Calculated properties

- fergusonite GdNbO4: SevenNet-l3i5 (machine-learned potential) formation energy -3.07 eV/atom
- RePd5Sn [P4/mmm]: GGA-PBEsol formation energy -0.04 eV/atom
- CeHoEr2N4 [P2/m]: r²SCAN formation energy -1.95 eV/atom
- NbC [Immm]: GGA-PBEsol (remark: doubtful: the cell isn't fully relaxed) formation energy -0.64 eV/atom; vs measured: NbC (Fm-3m): formation enthalpy = -140.7 kJ/mol (298 K)
- Pt4CuZnAl2 [R-3m]: r²SCAN formation energy -0.76 eV/atom
- HfPd9Si2 [P4/mmm]: BEEF-vdW formation energy -0.52 eV/atom
- WRu5Si4 [P4/mmm]: r2SCAN+SOC formation energy -0.54 eV/atom
- V2Os [P-3m1]: GGA-PBEsol formation energy -0.36 eV/atom
- La6InSb [P4/mmm]: r²SCAN formation energy -0.55 eV/atom
- AuAlP2 [P42/ncm], no spin: r2SCAN+rVV10 formation energy -0.29 eV/atom
- BaSr5As3 [R-3]: r²SCAN formation energy -1.11 eV/atom
- MgLaAg2 [R-3m]: r2SCAN+SOC formation energy -0.28 eV/atom
- CsNb16V9Cr12Si6Te2 [P-6m2]: r²SCAN formation energy -0.23 eV/atom
- C12H21NO [P-1]: r2SCAN+rVV10 formation energy -0.18 eV/atom
- Zr3AuN [Cmcm]: r²SCAN formation energy -1.15 eV/atom
- PtGaAgZn [P4mm]: rSCAN formation energy -0.15 eV/atom
- PaOI3 [C2/m]: r2SCAN+rVV10 formation energy -1.90 eV/atom
- BaLa2Mg3 [P4/mmm]: r²SCAN formation energy -0.09 eV/atom
- AgGeSb2 [P63/mmc]: r2SCAN+rVV10 formation energy 0.23 eV/atom
- NaCrSe2 [P-3m1]: RPA@r2SCAN (remark: doubtful: it includes the strain energy of another functional's geometry) formation energy -1.05 eV/atom
- BaRu2Ga9 [P6/mmm]: r²SCAN formation energy -0.39 eV/atom
- La2MnNi3Sb4 [P-4m2]: r²SCAN formation energy -0.71 eV/atom
- Cs2TlBiS3 [P-1]: r2SCAN+rVV10 formation energy -0.88 eV/atom
- LaNi4Zn [Cmmm]: GGA-PBEsol formation energy -0.34 eV/atom